{"formula": "HfZr2Co4Si4", "sg": "Imm2", "xc": "r2SCAN meta-GGA", "volume of the conventional unit cell (Z = 2) [Å³]": 304.2}
{"formula": "monoclinic ordered SiTe0.5S1.5", "sg": "Cm, #8", "xc": "r²SCAN+D3(BJ)", "cell volume [Å³]": 333.6, "number of atoms in the cell": 12, "volume per atom [Å³]": 27.80}
{"formula": "orthorhombic CaCl2", "sg": "Pnnm, #58", "xc": "r²SCAN+rVV10", "volume of the conventional unit cell (6 atoms) [Å³]": 164.1}
{"formula": "orthorhombic NiPtCo", "sg": "Imm2, #44", "xc": "DFT (PBEsol)", "unit cell volume [Å³]": 72.60, "number of atoms in the cell": 6}
{"formula": "tetragonal Hg3MgS4", "sg": "I-42m, #121", "xc": "r²SCAN+rVV10", "volume of the unit cell [Å³]": 396.0, "number of formula units Z": 2}
{"formula": "cubic Al2Co3Si3O12", "sg": "Ia-3d, #230", "xc": "MS2", "cell volume [Å³]": 1493, "number of formula units Z": 8}
{"formula": "rhombohedral Cd2Ba3Li2S6", "sg": "R-3m, #166", "xc": "r²SCAN+rVV10", "unit cell volume (hexagonal axes, 39 atoms) [Å³]": 1015}
{"formula": "SnFBr", "sg": "C2/m", "xc": "rev-vdW-DF2", "unit cell volume [Å³]": 315.9, "number of atoms in the cell": 12, "volume per atom [Å³]": 26.33}
{"formula": "tetragonal W3NP", "sg": "I4/mcm, #140", "xc": "MACE-MPA-0 (machine-learned potential)", "cell volume V [Å³]": 269.4, "number of atoms in the cell": 20, "volume per atom [Å³]": 13.47}
{"formula": "tetragonal InAl2Rh", "sg": "I-4m2, #119", "xc": "MACE-MPA-0 (machine-learned potential)", "unit cell volume [Å³]": 129.8, "number of atoms in the cell": 8}
{"formula": "tetragonal SnIr2LaSi", "sg": "P4/nmm, #129", "xc": "DFT (PBE)", "unit cell volume (10 atoms) [Å³]": 202.0}
{"formula": "monoclinic OsPdSb2Se2", "sg": "P21, #4", "xc": "DFT (PBEsol)", "unit cell volume (Z = 2) [Å³]": 242.2}
{"formula": "LiBa2Mg2Ga5N8", "sg": "P2/m", "xc": "r2SCAN meta-GGA", "cell volume V (Z = 2) [Å³]": 468.4}
{"formula": "monoclinic ScCsIBr3", "sg": "P21/c, #14", "xc": "HSE06 hybrid DFT", "unit-cell volume (24 atoms) [Å³]": 1010}
{"formula": "CsMg2Cd2As3", "sg": "Pmmm", "xc": "PET-MAD-S 1.6 (machine-learned potential)", "unit cell volume [Å³]": 218.3, "number of formula units Z": 1}
{"formula": "monoclinic BiLuLi2S4", "sg": "C2/m, #12", "xc": "DFT (PBEsol)", "unit cell volume [Å³]": 317.0, "number of formula units Z": 2}
{"formula": "orthorhombic RuSi2", "sg": "Cmce, #64", "xc": "r²SCAN+rVV10", "unit cell volume (48 atoms) [Å³]": 665.3}
{"formula": "BaCaAsF", "sg": "P4/nmm", "xc": "r²SCAN+SOC", "conventional cell volume (8 atoms) [Å³]": 214.2}
{"formula": "W2CuNi", "sg": "P4/mmm", "xc": "WC", "volume of the unit cell [Å³]": 53.42, "number of formula units Z": 1, "volume per atom [Å³]": 13.36}
{"formula": "rock-salt InN", "sg": "Fm-3m", "xc": "DFT (PBEsol)", "volume of the unit cell (8 atoms) [Å³]": 100.5}
{"formula": "tetragonal MgAg2I4", "sg": "P-42m, #111", "xc": "r2SCAN meta-GGA", "volume of the conventional unit cell [Å³]": 265.2, "number of formula units Z": 1, "volume per atom [Å³]": 37.88}
{"formula": "monoclinic Mo4Zr4SiGe3", "sg": "Pm, #6", "xc": "r²SCAN+SOC", "unit cell volume [Å³]": 207.7, "number of formula units Z": 1, "volume per atom [Å³]": 17.31}
{"formula": "TiAlN2", "sg": "P-4m2", "xc": "PET-OMAD-S (machine-learned potential)", "unit-cell volume [Å³]": 45.01, "number of atoms in the cell": 4, "volume per atom [Å³]": 11.25}
{"formula": "MgCl2", "sg": "Pnma", "xc": "vdW-DF-cx", "unit-cell volume (12 atoms) [Å³]": 264.5}